Computed values

When filled skutterudite PrFe4P12 is calculated with DFT-r2SCAN, the elastic constant (C11) is 347 GPa, the elastic constant (C12) is 73.3 GPa and the elastic constant (C44) is 125 GPa.
When FeZnAl2 (space group P4/mmm) is calculated with DFT-r2SCAN, the states at the Fermi level is 0.26 per eV per atom.
When NaCuTiO3 (space group C2/m) is calculated with DFT-r2SCAN, the bulk modulus is 56 GPa.
We ran DFT-PBEsol on Ba3SrHf2S8 (space group C2) and found that its electron effective mass is 2.00 electron masses.
When HfS2 on Bi2Te2Se is calculated with r2SCAN+rVV10 with HSE06 band edges (remark: this method failed a lab check: barrier for holes), the hole barrier from the lower sheet into the upper is 1.164 eV.
We ran DFT-HSE06 on the (10-2) surface of CuAuSeS3 (space group P21/m) (ending in half a plane of Se2S4 over S, from the bulk band edges) and found that its surface ionization energy is 6.13 eV.
When Zr5RuRh2 (space group Pbam) is calculated with DFT-r2SCAN, the electrons per atom (filled shells, Zr 4d) is 3.0, the band centre from the Fermi level (filled shells, Zr 4d) is -2.24 eV, the electrons per atom (filled shells, Ru 4d) is 7.4, the band centre from the Fermi level (filled shells, Ru 4d) is -2.74 eV, the electrons per atom (filled shells, Rh 4d) is 8.3 and the band centre from the Fermi level (filled shells, Rh 4d) is -3.12 eV.
When SrAgPtSi2 (space group I-4m2) is calculated with DFT-r2SCAN, the volume is 19.1 Å³ per atom.